Simulation summary

r²SCAN run on Li2IrF6 in P42/mnm finished: unit cell volume = 195.1 Å³, number of atoms in the cell = 18, volume per atom = 10.84 Å³
r2SCAN+D3(BJ)-ATM run on BaHfAs2O8 in C2/m, monoclinic finished: unit cell volume = 375.8 Å³, number of atoms in the cell = 24
GGA-PBEsol run on Ni2PdSn2 in P3m1 finished: unit cell volume (Z = 1) = 80.21 Å³
r2SCAN+rVV10 run on Mg3Ge2Te2 in P-3m1, trigonal finished: unit cell volume = 188.1 Å³, number of atoms in the cell = 7
LDA run on Ga3AlP4 in R3m, rhombohedral finished: unit cell volume (hexagonal axes) = 474.9 Å³, number of formula units Z = 3
r²SCAN run on Th3AsN3 in R-3, rhombohedral finished: unit cell volume (hexagonal axes) = 914.3 Å³, number of atoms in the cell = 42
GGA-PBE run on M'-YTaO4 in P2/c, monoclinic finished: unit cell volume (12 atoms) = 151.2 Å³, volume per atom = 12.60 Å³
HSE run on Hf4PbGe in I422, tetragonal finished: unit cell volume (Z = 2) = 254.5 Å³, volume per atom = 21.21 Å³
MACE-MPA-0 (machine-learned potential) run on IrPt2Ni2Si4 in P3m1, trigonal finished: unit cell volume (9 atoms) = 135.1 Å³, volume per atom = 15.01 Å³
r²SCAN run on Pd3Cu3Al2 in Pn-3m finished: unit cell volume (Z = 2) = 212.6 Å³
r2SCAN+U+rVV10 run on TlSrCrCl6 in P-31c finished: unit cell volume = 526.9 Å³, number of formula units Z = 2
PET-MAD-S 1.6 (machine-learned potential) run on In2AsSb in P-4m2, tetragonal finished: unit cell volume = 101.0 Å³, number of formula units Z = 1, volume per atom = 25.26 Å³
r²SCAN run on Sc5ZrC4 in C2/m finished: unit cell volume (Z = 2) = 314.4 Å³
vdW-DF run on WS2 in P63/mmc finished: unit cell volume = 119.3 Å³, number of atoms in the cell = 6, volume per atom = 19.88 Å³
r2SCAN+rVV10 run on TlHg3Cd3GeSb3Se12 in R3, rhombohedral finished: unit cell volume (hexagonal axes, 69 atoms) = 2064 Å³
GGA-PBE run on CdMgC2S6 in R-3, rhombohedral finished: unit cell volume (hexagonal axes) = 592.5 Å³, number of formula units Z = 3
r2SCAN+rVV10 run on C16H9N3O2S2 in P21 finished: unit cell volume (Z = 2) = 709.1 Å³
PET-OMat-S (machine-learned potential) run on Sc2FeAlO6 in C2/m, monoclinic finished: unit cell volume (Z = 2) = 222.9 Å³
PET-OMAD-S+D3(BJ) (machine-learned potential) run on CsKRb2Te2 in P-3m1 finished: unit cell volume = 226.3 Å³, number of atoms in the cell = 6
r²SCAN run on La(CO3)F in P-62m finished: unit cell volume (Z = 3) = 224.3 Å³
GGA-PBEsol run on Sc4Al3Ge in Pmm2, orthorhombic finished: unit cell volume = 158.8 Å³, number of formula units Z = 1
LDA run on Ag2Al2Se3S in C2 finished: unit cell volume = 359.1 Å³, number of formula units Z = 2
GGA-PBEsol run on K2Li2TiSe4 in C222, orthorhombic finished: unit cell volume (18 atoms) = 472.1 Å³
r²SCAN run on ZrB12 in Fm-3m, cubic finished: unit cell volume = 404.0 Å³, number of atoms in the cell = 52, volume per atom = 7.770 Å³